Computed values

When colquiriite-type lithium strontium hexafluoroaluminate is calculated with PBE+D3, the elastic constant C33 is 98.2 GPa, the elastic constant C44 is 43.0 GPa and the elastic constant C66 is 31.4 GPa.
When PbF2 (space group Fm-3m) is calculated with RPBE, the elastic constant C33 is 92.7 GPa, the elastic constant C44 is 17.2 GPa and the elastic constant C66 is 17.2 GPa. When PbF2 (Fm-3m) is measured, the C44 is 24.54 GPa (fluorite, single crystal).